Simulation summary

[HSE] bismuth indate (BiInO3) in R3c, #161: unit cell volume (hexagonal axes) = 438.7 Å³, number of atoms in the cell = 30, volume per atom = 14.62 Å³
[r2SCAN0] AlSc2Rb3Sb3H3 in R3, #146: unit cell volume (hexagonal axes) = 1069 Å³, number of formula units Z = 3
[MACE-MPA-0 (machine-learned potential)] PbGeSi4N8 in I-4, #82: unit cell volume = 315.9 Å³, number of atoms in the cell = 28
[r²SCAN] BiHg3 in P4/mmm, #123: unit cell volume = 119.2 Å³, number of atoms in the cell = 4
[HSE] ScHfIrPd in F-43m: unit cell volume (16 atoms) = 280.4 Å³, volume per atom = 17.52 Å³
[PBE+U] CrTl2KF6 in Fm-3m, #225: unit cell volume = 728.0 Å³, number of formula units Z = 4
[MACE-MPA-0 (machine-learned potential)] ZrHfCo4Ge4 in Cmmm, #65: unit cell volume = 292.3 Å³, number of formula units Z = 2
[GGA-PBEsol] Co2PtPdCu2 in P-4m2: unit cell volume (6 atoms) = 85.63 Å³
[r²SCAN] Al5BeCo8 in Cmmm, #65: unit cell volume (28 atoms) = 308.8 Å³
[GGA-PBEsol] 14H-silicon carbide in P3m1, #156: unit cell volume = 289.8 Å³, number of atoms in the cell = 28, volume per atom = 10.35 Å³
[vdW-DF-cx] SrNI in C2/m: unit cell volume = 334.3 Å³, number of atoms in the cell = 12
[r²SCAN] Dy5Co19P12 in P-62m: unit cell volume = 448.2 Å³, number of formula units Z = 1